Simulation summary

formula, symmetry, system, method, result, experimental value
Cs2Pd3S4, No. 194, -, r2SCAN+rVV10, formation energy -0.89 eV per atom, -
NdSbTe, No. 129, -, r2SCAN+rVV10, colour CIELAB (L*) 62; colour CIELAB (a*) 6; colour CIELAB (b*) -12; colour CIELAB (C*) 13, -
NbRuRhIr, Pmmm, -, DFT (r2SCAN), states at the Fermi level 0.69 per eV per atom, -
Ni7Pt4Ge, No. 8, -, DFT (r2SCAN), mean Bader charge (Ni) 0.24 e; mean Bader charge (Pt) -0.49 e; mean Bader charge (Ge) 0.31 e, -
W (110) in contact with MgWO4 (010), -, -, r2SCAN+rVV10 with HSE06 band edges, electron barrier 0.537 eV, -
InGaN2, No. 26, temp. 600 K, DFT (r2SCAN), cubic forces at classical thermal displacements percent of harmonic 22; four phonon percent of heat carrying phonons scattering 11; tunnelling percent of conductivity 0.00, -
NaAgPbBr4, No. 74, -, r2SCAN+rVV10, "band centre from the valence band top (filled shells, Br 4p) -1.98 eV", -
Bi2CdF12, No. 2, -, r2SCAN+rVV10, hole mass (at 6° from [101]) 9.2 m_e; hole mass (at 23° from the normal to the bc plane) 15 m_e; hole mass (at 20° from the normal to the ac plane) 28 m_e, -
cubic Sc2O3 (100)/cubic Sc4C3 (100), -, -, r2SCAN+rVV10 with HSE06 band edges, valence offset (film less substrate) -4.47 eV; conduction offset (film less substrate) 0.25 eV, -
Rb4NiF6, No. 167, -, r2SCAN+U, magnetisation 0.11 T, -
α-aluminum(III) oxide, -, -, rev-vdW-DF2, bulk modulus 239 GPa, bulk modulus = 253 GPa (trigonal)
La2Zn3, No. 43, -, DFT (r2SCAN), permittivity at 633 nm (ε1) -10; permittivity at 633 nm (ε2) 20, -
Zr4CuGe, No. 97, -, DFT (r2SCAN), quadrupole coupling size (Cu) 7.01 MHz; highest NQR line (Cu) 3.50 MHz; field gradient Vzz (Ge) 9.17 ×10²¹ V/m²; field gradient's asymmetry (Ge) 0.00; quadrupole coupling size (Ge) 43.5 MHz; highest NQR line (Ge) 7.24 MHz, -
LiCrTe2, No. 164, -, DFT (r2SCAN), magnetic moment 0.00 μB per atom, -
Hf2ZrNi4Bi2Sb2, I-42m, -, DFT (r2SCAN), distance to the next valence band 0.03 eV, -
trigonal ZrSe2 (0001)/monoclinic AlGa3N4 (010) [wurtzite (11-20)] junction, -, -, r2SCAN+rVV10, work of separation 0.343 J/m²; shortest distance across 2.99 Å; interface dipole -0.0567 eV, -